Computed values

formula & symmetry & method & result \\
\hline
strontium titanium tin oxide (Sr$_2$TiSnO$_6$) & #225 & GGA-PBEsol & volume of the unit cell (Z = 4) 503.3 Å³ \\
intermetallic TaVW$_2$ & #10 & SG4 & volume of the unit cell 62.12 Å³; number of atoms in the cell 4 \\
Hf3BSe3 & P21/m & r²SCAN & volume of the unit cell 281.7 Å³; number of formula units Z 2 \\
hcp Y & - & r²SCAN+rVV10 & volume of the unit cell 66.14 Å³; number of atoms in the cell 2 \\